{"compound": "hexagonal CdSiN2", "space_group": "P-6m2", "method": "r²SCAN+D3(BJ)", "volume per atom [Å³ per atom]": 14.3}
{"compound": "tetragonal Ni3Al2Si3", "space_group": "P4/nmm", "method": "DFT (r2SCAN)", "volume per atom [Å³ per atom]": 12.9}
{"compound": "orthorhombic Pt4Zn4Ga3", "space_group": "Immm", "method": "DFT (r2SCAN)", "volume per atom [Å³ per atom]": 15.6}
{"compound": "Mg2ZnO3", "space_group": "Ama2", "method": "DFT (LDA)", "volume per atom [Å³ per atom]": 14.1}